crystal	symmetry	method	result
AlOCl	No. 59	PET-OMAD-S+D3(BJ) (machine-learned potential)	volume of the conventional unit cell (Z = 2) 86.10 Å³; volume per atom 14.35 Å³
Zr3CTe	Pnma	r²SCAN+rVV10	conventional cell volume 372.0 Å³; number of atoms in the cell 20
Ba<sub>2</sub>ScBiHf<sub>2</sub>O<sub>9</sub>	No. 65	r2SCAN	volume of the unit cell (30 atoms) 423.0 Å³
Cd<sub>6</sub>As<sub>3</sub>P	No. 166	PBEsol	unit cell volume (hexagonal axes) 740.7 Å³; number of formula units Z 3
SrGaH5	R32	r2SCAN	conventional cell volume (hexagonal axes, Z = 3) 230.6 Å³; volume per atom 10.98 Å³
Zn3AsBr3	Pm	r²SCAN+rVV10	unit-cell volume 186.6 Å³; number of formula units Z 1; volume per atom 26.66 Å³
NH<sub>4</sub>CuMoS<sub>4</sub>	No. 82	r²SCAN+rVV10	unit cell volume (Z = 2) 339.9 Å³
hexagonal close-packed Sr	-	vdW-DF2	volume of the conventional unit cell (2 atoms) 109.5 Å³; volume per atom 54.77 Å³